First-principles data

Ta2CaN2 (No. 166), (01-15) slab | DFT-r2SCAN | work function Φ: 2.88 eV
Ti3MnMg2S8 (No. 166), (01-12) slab, Mg termination above 2 S | DFT-r2SCAN | work function Φ: 4.11 eV
Mn2Ga2Se5, sheet, two layers, turned 180°, Se over a deeper Se | DFT-r2SCAN | work function Φ: 4.05 eV
Mn2Cr3 (No. 139), (103) slab | r2SCAN+rVV10 | work function Φ: 4.30 eV
Ir3MnBa2O12 (No. 166), (10-11) slab, 1.5 O (out of 2 O) termination above 3 O | DFT-r2SCAN | work function Φ: 6.91 eV
Y3GaO (Cmcm), (001) surface, ending in YGa over Y | DFT-r2SCAN | work function Φ: 3.34 eV
IrCoHfSc (No. 216), (100) slab, a half layer of CoIr termination above ScHf | DFT-r2SCAN | work function Φ: 4.11 eV
V6TiGe (No. 200), (210) slab | DFT-r2SCAN | work function Φ: 3.84 eV
Bi4HgPd6Sr (No. 2), (11-1) slab | DFT-r2SCAN | work function Φ: 3.89 eV
RuLu (No. 221), (310) slab | DFT-r2SCAN | work function Φ: 3.51 eV
Co2AgCu2Al5 (Cm), (010) surface, 8.0 Å film | optB88-vdW | work function Φ: 4.50 eV
V4CaO10 (No. 25), (011) slab, O termination above O, O, V, V, a half layer of O and O | DFT-r2SCAN | work function Φ: 5.66 eV
Al2Cu2Ni2TiZr (No. 115), (101) slab, ZrTi termination above Ni | DFT-r2SCAN | work function Φ: 2.81 eV
VNb3Se6 (No. 182), (0001) slab, V termination above 3 Se | DFT-r2SCAN | work function Φ: 2.84 eV
Tl4AuDy5 (No. 123), (111) slab | DFT-PBEsol | work function Φ: 3.51 eV
CrV5Si2 (No. 115), (110) slab, 2 Si termination above 2 V | DFT-r2SCAN | work function Φ: 4.85 eV